Simulation summary

With r2SCAN+rVV10 with HSE06 band edges, we obtain for P3̄m1 MgI₂(0001) on Pca2₁ ZrO₂(100) a valence band offset Ev(MgI₂) − Ev(ZrO₂) of 1.44 eV and a conduction band offset Ec(MgI₂) − Ec(ZrO₂) of 0.0733 eV.
With HSE06+D3, we obtain for GaBNAs (P6̄m2) a lattice parameter along the a axis of 3.267 Å, a theoretical density of 4.212 g/cm³, a mean nearest-neighbour (NN) spacing of 1.886 Å, a shortest As–X distance (X in the first shell) of 1.886 Å and a maximum first-shell As–neighbour separation r_max of 1.886 Å.